{"formula": "Y10In3Bi3", "sg": "P-62m", "xc": "GGA-PBEsol", "unit-cell volume (Z = 1) [Å³]": 451.0}
{"formula": "KNaGe2O5", "sg": "P21/c", "xc": "r2SCANh", "unit cell volume (36 atoms) [Å³]": 565.6, "volume per atom [Å³]": 15.71}
{"formula": "Zr5Sn3", "sg": "P63/mcm", "xc": "PW91", "unit cell volume [Å³]": 369.0, "number of atoms in the cell": 16}
{"formula": "Tl6WO12", "sg": "R-3", "xc": "r2SCAN+rVV10", "unit cell volume (hexagonal axes, Z = 3) [Å³]": 767.8, "volume per atom [Å³]": 13.47}
{"formula": "Zr2Nb2C3", "sg": "C2/m", "xc": "r²SCAN", "unit cell volume (Z = 2) [Å³]": 193.3}
{"formula": "Li2AgSb", "sg": "F-43m", "xc": "r2SCAN+D4", "cell volume [Å³]": 284.0, "number of atoms in the cell": 16}
{"formula": "ZrTaV4", "sg": "F-43m", "xc": "GGA-PBEsol", "conventional cell volume (24 atoms) [Å³]": 365.5}
{"formula": "La2FeTiSe6", "sg": "Fm-3m", "xc": "GGA-PBEsol", "unit cell volume [Å³]": 892.7, "number of atoms in the cell": 40}
{"formula": "YV3O6", "sg": "R3", "xc": "GGA-PBE", "cell volume (hexagonal axes, 30 atoms) [Å³]": 331.1}
{"formula": "LaYAuZn", "sg": "F-43m", "xc": "GGA-PBEsol", "volume of the unit cell (16 atoms) [Å³]": 383.6}
{"formula": "In2Pd3Zn", "sg": "P4/mmm", "xc": "optB88-vdW", "unit-cell volume [Å³]": 100.6, "number of formula units Z": 1, "volume per atom [Å³]": 16.77}
{"formula": "LaGeSi", "sg": "F222", "xc": "PET-OMAD-S (machine-learned potential)", "volume of the conventional unit cell (Z = 8) [Å³]": 529.1}
{"formula": "PtTeCl2", "sg": "P-1", "xc": "rVV10", "volume of the conventional unit cell (Z = 2) [Å³]": 199.4}
{"formula": "BiGaO3", "sg": "R3c", "xc": "GGA-PBEsol", "volume of the conventional unit cell (hexagonal axes, 30 atoms) [Å³]": 360.2}
{"formula": "CsAl3Te5", "sg": "P21/c", "xc": "r2SCAN+rVV10", "unit cell volume [Å³]": 1326, "number of formula units Z": 4, "volume per atom [Å³]": 36.84}
{"formula": "NaCl-type tin antimonide", "xc": "GGA-PBEsol", "volume of the conventional unit cell [Å³]": 225.3, "number of atoms in the cell": 8}
{"formula": "Ag2HgGeSe2S2", "sg": "C2", "xc": "r2SCAN+rVV10", "unit cell volume [Å³]": 384.2, "number of formula units Z": 2}
{"formula": "rock-salt titanium mononitride", "xc": "RPBE", "cell volume V [Å³]": 78.39, "number of atoms in the cell": 8, "volume per atom [Å³]": 9.798}
{"formula": "La2NiS", "sg": "Cmcm", "xc": "r²SCAN", "volume of the unit cell (16 atoms) [Å³]": 396.6}
{"formula": "Hf2Ta3N5", "sg": "R-3m", "xc": "MACE-MPA-0 (machine-learned potential)", "cell volume (hexagonal axes) [Å³]": 335.9, "number of formula units Z": 3}
{"formula": "NaHg2AlTe4", "sg": "I-42m", "xc": "r2SCAN+rVV10", "unit cell volume (16 atoms) [Å³]": 545.4}
{"formula": "HfSiS", "sg": "P4/nmm", "xc": "r²SCAN", "cell volume [Å³]": 99.78, "number of formula units Z": 2}
{"formula": "K2Cu3PdF12", "sg": "C2", "xc": "r²SCAN", "cell volume V [Å³]": 551.2, "number of atoms in the cell": 36}
{"formula": "NbGe2", "sg": "P6222", "xc": "r²SCAN", "unit cell volume [Å³]": 145.2, "number of formula units Z": 3}
{"formula": "B2 TiCo", "sg": "Pm-3m", "xc": "vdW-DF-cx", "unit cell volume (2 atoms) [Å³]": 25.46, "volume per atom [Å³]": 12.73}
{"formula": "CoTaN2", "sg": "P-6m2", "xc": "GGA-PBE", "cell volume V (4 atoms) [Å³]": 40.97}
{"formula": "Li3Hf4As5", "sg": "P-3m1", "xc": "r²SCAN", "cell volume (12 atoms) [Å³]": 209.2}
{"formula": "ScInN2", "sg": "P-4m2", "xc": "rSCAN", "unit cell volume [Å³]": 60.02, "number of formula units Z": 1, "volume per atom [Å³]": 15.00}
{"formula": "Hf2FeSi2", "sg": "C2/m", "xc": "r²SCAN", "conventional cell volume (20 atoms) [Å³]": 313.0, "volume per atom [Å³]": 15.65}
{"formula": "Li2AuPtCd4", "sg": "R3m", "xc": "GGA-PBEsol", "unit-cell volume (hexagonal axes, 24 atoms) [Å³]": 412.9}
{"formula": "Cu3Se2", "sg": "P-421m", "xc": "GGA-PBE", "conventional cell volume (Z = 2) [Å³]": 178.5}
{"formula": "Ba2ZrNbO6", "sg": "P4/mmm", "xc": "MACE-MPA-0 (machine-learned potential)", "cell volume V (10 atoms) [Å³]": 148.7, "volume per atom [Å³]": 14.87}